Calculated properties

compound; space group; system; functional; p-type DOS effective mass m_d* at the G₀W₀ level [m0]
Ga2SbAs; Pna21; start: r²SCAN, carriers: holes; G0W0@r²SCAN, with spin-orbit coupling where it matters, at 300 K; 0.28